Calculated properties

crystal & symmetry & system & method & remark & result \\
\hline
Ba2GeO4 & P21/c & Cl on O's site, site 4e at 0.3 0.51 0.07 & r2SCAN with HSE06 band edges & - & emission linewidth at room temperature for hole capture by the -1 charge state 0.69 eV \\
K2(OH)Br & P21/m & F_O & r2SCAN with HSE06 band edges & - & emission linewidth at room temperature for hole capture by the -1 charge state 0.71 eV \\
thortveitite (scandium pyrosilicate) & - & Sc_i & r2SCAN with HSE06 band edges & further charges may be stable & emission linewidth at room temperature for hole capture by the +2 charge state 0.72 eV \\
trigonal lithium metaniobate & - & Ga_Li & DD-RSH-CAM & further charges may be stable & emission linewidth at room temperature for hole capture by the +1 charge state 0.68 eV \\
HgBeSe2 & I-42d & Se_Hg & r2SCAN with HSE06 band edges & further charges may be stable & photoluminescence linewidth at room temperature for recombination of a conduction-band electron with the defect in charge state +1 0.38 eV \\
Ca6Sb2AsP & P21/c & As vacancy & r2SCAN+rVV10 with HSE06 band edges & - & photoluminescence linewidth at room temperature for recombination of a conduction-band electron with the defect in charge state +2 0.33 eV \\
chalcopyrite BeSiAs2 & I-42d & P on Si's site & r2SCAN with HSE06 band edges & - & emission linewidth at room temperature for hole capture by the 0 charge state 0.22 eV \\
Rb2CuTaSe4 & Fddd & Mg_Cu & r2SCAN+rVV10 with HSE06 band edges & - & emission linewidth at room temperature for hole capture by the 0 charge state 0.24 eV \\
K2ZrSi3O9 & P63/m & V_K & r2SCAN with HSE06 band edges & further charges may be stable & photoluminescence linewidth at room temperature for recombination of a conduction-band electron with the defect in charge state 0 0.84 eV \\
Sb4Se3S3 & Pmc21 & interstitial S & r2SCAN+rVV10 with HSE06 band edges & - & photoluminescence linewidth at room temperature for recombination of a conduction-band electron with the defect in charge state +2 0.24 eV \\
vanadyl trifluoride & P21/c & H_i & r2SCAN+rVV10 with HSE06 band edges & - & emission linewidth at room temperature for hole capture by the 0 charge state 0.51 eV \\
CuAl3As2Se2 & P-4m2 & O_As & r2SCAN with HSE06 band edges & - & emission linewidth at room temperature for hole capture by the 0 charge state 0.38 eV \\
indium sulphide & I41/amd & Mg_In, site multiplicity 8, Wyckoff letter e, coordinates 0 0.25 0.2 & r2SCAN with HSE06 band edges & - & photoluminescence linewidth at room temperature for recombination of a conduction-band electron with the defect in charge state 0 0.49 eV \\
orthorhombic-I zirconium oxide & - & C_O, 8c lattice site at (0.0, 0.02, 0.74) in reduced coordinates & r2SCAN with HSE06 band edges & - & photoluminescence linewidth at room temperature for recombination of a conduction-band electron with the defect in charge state +4 0.77 eV \\
ZnAlSbTe & R3m & V_Sb & r2SCAN+rVV10 with HSE06 band edges & further charges may be stable & emission linewidth at room temperature for hole capture by the -3 charge state 0.23 eV \\
BaCuScTe2Se & Cmcm & Cr_Sc & r2SCAN+rVV10 with HSE06 band edges & - & emission linewidth at room temperature for hole capture by the -1 charge state 0.32 eV \\
chalcostibite copper antimony disulphide & Pnma & Co_Cu & r2SCAN+rVV10 with HSE06 band edges & - & emission linewidth at room temperature for hole capture by the 0 charge state 0.25 eV \\
alpha-tellurium(IV) oxide & P41212 & N_O & r2SCAN with HSE06 band edges & - & photoluminescence linewidth at room temperature for recombination of a conduction-band electron with the defect in charge state 0 0.61 eV \\
ScInS3 & Cmc21 & vanadium substitutional on scandium & r2SCAN+rVV10 with HSE06 band edges & - & emission linewidth at room temperature for hole capture by the -1 charge state 0.30 eV \\
cubic scandium(III) oxide & - & Ta_i & HSE06 & - & photoluminescence linewidth at room temperature for recombination of a conduction-band electron with the defect in charge state +5 0.68 eV \\
calcite-type indium(III) borate & - & In_i & r2SCAN with HSE06 band edges & further charges may be stable & emission linewidth at room temperature for hole capture by the +2 charge state 0.72 eV \\
Ca11Al14O32 & C2 & N_O, 4c lattice site at (0.15, 0.55, 0.44) in reduced coordinates & r2SCAN with HSE06 band edges & - & emission linewidth at room temperature for hole capture by the -1 charge state 0.71 eV \\
Ca3MgO4 & Cmmm & Li_Ca, at (0, 0, 0), Wyckoff 2a & r2SCAN with HSE06 band edges & - & photoluminescence linewidth at room temperature for recombination of a conduction-band electron with the defect in charge state 0 0.63 eV \\
aluminum orthotantalate & C2/m & Al_Ta & r2SCAN with HSE06 band edges & - & photoluminescence linewidth at room temperature for recombination of a conduction-band electron with the defect in charge state -1 0.76 eV \\